r2SCAN + SOC run on Nb2Co3Ga in P63/mmc finished: orbital moment per Co atom (M ∥ c) = 0.071 μ_B, Co orbital moment for magnetization along the a axis = 0.088 μ_B
r2SCAN + SOC run on CrMgON in P4/mmm finished: orbital moment per Cr atom (M ∥ c) = -0.031 μ_B
r2SCAN + SOC run on GaIrFeV in F4̄3m finished: Ir orbital moment for magnetization along the a axis = 0.005 μ_B
r2SCAN + SOC run on CrCoS₃ in P2₁/m finished: orbital moment μL of Co for b-axis magnetisation = 0.005 μ_B
r2SCAN + SOC run on VSn₂F₆ in C2/m finished: orbital moment μL of V for b-axis magnetisation = -0.027 μ_B
r2SCAN + SOC run on CuPd₄Fe in Cmmm finished: Cu orbital moment for magnetization along the a axis = 0.006 μ_B, orbital moment per Cu atom (M ∥ c) = 0.005 μ_B
r2SCAN + SOC run on spinel Cr₄FeCuS₈ finished: Cu orbital moment for magnetization along the a axis = 0.010 μ_B, Fe orbital moment for magnetization along the a axis = 0.044 μ_B, Cr orbital moment for magnetization along the a axis = -0.019 μ_B
r2SCAN + SOC run on CuPt₂Co in R3̄m finished: orbital moment per Co atom (M ∥ c) = 0.109 μ_B, orbital moment per Cu atom (M ∥ c) = 0.004 μ_B
r2SCAN + SOC run on Ru₅CrZr₆ in Immm finished: orbital moment per Cr atom (M ∥ c) = -0.027 μ_B, orbital moment μL of Cr for b-axis magnetisation = -0.028 μ_B